{"compound": "orthorhombic WVAsP", "space_group": "Pmn21, orthorhombic", "method": "PBEsol+DMFT", "electronic specific-heat coefficient γ [mJ/(mol K²)]": 7.000}
{"compound": "cubic RuPdAs6 (ruthenium palladium arsenide)", "space_group": "Pn-3, cubic", "method": "r2SCAN, quasi-harmonic to first order, at constant pressure, with the electrons' part, if any", "r2SCAN isobaric heat capacity at 300 K [J/(mol K)]": 186.4}
{"compound": "trigonal Ti3MoGa2C2 (titanium molybdenum gallium carbide)", "space_group": "P3m1, trigonal", "method": "DFT (r2SCAN)", "hull distance [meV/atom]": 24, "cohesive energy [eV atom⁻¹]": 5.79, "total DOS at the Fermi energy [per eV per atom]": 0.24, "bare linear specific-heat coefficient γb [mJ/(mol K²)]": 4.56, "density [g cm⁻³]": 6.24}
{"compound": "trigonal intermetallic ZrCu8In3", "space_group": "P3m1, trigonal", "method": "DFT (r2SCAN)", "hull distance [meV/atom]": 21, "cohesive energy [eV atom⁻¹]": 3.77, "total DOS at the Fermi energy [per eV per atom]": 0.32, "bare linear specific-heat coefficient γb [mJ/(mol K²)]": 9.1, "density [g cm⁻³]": 8.92}
{"compound": "hexagonal intermetallic HfCoGa", "space_group": "P-62m, hexagonal", "method": "DFT (r2SCAN)", "vibrational entropy S_vib at T = 50 K [J/(mol K)]": 8.4, "vibrational entropy S_vib at T = 100 K [J/(mol K)]": 31.8, "vibrational entropy S_vib at T = 200 K [J/(mol K)]": 72.0, "vibrational entropy S_vib at T = 298 K [J/(mol K)]": 99.6, "vibrational entropy S_vib at T = 600 K [J/(mol K)]": 150.3, "vibrational entropy S_vib at T = 1000 K [J/(mol K)]": 188.1}
{"compound": "Mg2Ti3GaO8", "space_group": "R-3m", "method": "PBEsol+DMFT", "electronic specific-heat coefficient γ [mJ/(mol K²)]": 45.81}
{"compound": "IrZn8Ga2", "space_group": "C2/m", "method": "DFT (r2SCAN)", "hull distance [meV/atom]": 69, "cohesive energy [eV atom⁻¹]": 2.32, "total DOS at the Fermi energy [per eV per atom]": 0.26, "bare linear specific-heat coefficient γb [mJ/(mol K²)]": 6.7, "density [g cm⁻³]": 8.45, "SOC-corrected formation energy [eV atom⁻¹]": -0.085}
{"compound": "orthorhombic intermetallic WMoRuPt", "space_group": "Pmmm, orthorhombic", "method": "PET-OMAD-S (machine-learned potential)", "frequency of the lowest Γ-point optical mode (negative values denote imaginary frequencies) [cm⁻¹]": 107.9, "orientation-averaged linear thermal expansion coefficient αL(300 K) [10⁻⁶/K]": 6.251, "Gruneisen gamma at 300 K": 2.022, "constant-pressure heat capacity (Cp) at 300 K [J/(mol K)]": 96.08, "standard entropy at 298.15 K [J/(mol K)]": 135.84}